Q: What does PET-OMat-S+D3(BJ) (machine-learned potential) give for Au2BaTe2 (I4/mmm, No. 139) (remark: doubtful: the cell is unstable against strain in DFT)?
A: The elastic modulus C11 is 71.17 GPa, the elastic modulus C12 is 43.50 GPa, the elastic modulus C13 is 39.24 GPa, the elastic modulus C33 is 70.89 GPa and the elastic modulus C44 is -30.76 GPa.